Crystal  Space group  Case  Method  Remark  Result
3C-SiC  -  diffusion of interstitial Al, charge state +3  hybrid DFT (HSE06)  this method missed its lab check  migration barrier in all three dimensions 3.09 eV
C1 Ca2 Ir2 Si2  C2/m, #12  -  DFT (r2SCAN)  -  stiffness coefficient c44 56.7 GPa; stiffness coefficient c55 63.1 GPa; stiffness coefficient c66 79.8 GPa; stiffness coefficient c15 -11.5 GPa; stiffness coefficient c25 6.9 GPa; stiffness coefficient c35 20.9 GPa
Sc1 Si1 Te3 (0001)  P-31m, #162  outermost layer 3 Te, subsurface Si, from the bulk band edges  r2SCAN+rVV10  -  surface electron affinity 4.83 eV
CaVF4  C2/c  -  r2SCAN+U  -  E above hull 70 meV atom⁻¹; crystallographic density Dx 3.63 g/cm³
Be1 F6 Mn2  I41/acd, #142  double counting: following, bands: r2scan, kelvin: 600  r2SCAN+DMFT at 600 K  -  minimum of the magnetic-ion character at the VBM and at the CBM (DMFT, 0 if gapless or if the gap is set by a wide band) 89 %
AgGa6  P4/mmm  -  EV93  -  near-Fermi-level density of states (DOS, window half-width ≈ 0.4 eV) 0.359 states/eV per atom
Mo2Te3Se  P-6m2  -  r2SCAN+rVV10  without LO-TO splitting  highest phonon wavenumber at q = 0 (without LO–TO splitting) 334 cm-1
La1 O4 Y1 (010)  Cm, #8  d_slab = 4.0 Å  DFT (r2SCAN)  -  surface ionization potential (IP) 4.68 eV
zinc-blende CdTe  F-43m, #216  Ga–P complex (Ga_Cd–P_Te)  DFT (r2SCAN)  -  lowest total energy found for defects 5.44 Å apart minus that of the nearest pair in the 0 charge state 0.33 eV
C18H20N2  P21/c, #14  -  r2SCAN+SOC  -  r²SCAN energy gap with spin-orbit interaction 3.41 eV
Ag3 Br2 Cl6 Th1  C2/m, #12  -  r2SCAN+rVV10  -  DOS at the Fermi level 0.55 per eV per atom
In1 Pd2 Sn2  Pmmn, #59  -  DFT (r2SCAN)  -  mean net atomic charge of Pd from Bader analysis -0.69 e; mean net atomic charge of In from Bader analysis 0.56 e; mean net atomic charge of Sn from Bader analysis 0.41 e